WTe2 [Pmn21] was studied in SCAN, where its conventional cell volume (12 atoms) equals 324.2 Å³.
Pd4Zn2GaSn [P4/mmm] was studied in PET-OMAD-S (machine-learned potential), where its volume of the unit cell equals 118.4 Å³, its number of atoms in the cell equals 8 and its volume per atom equals 14.80 Å³.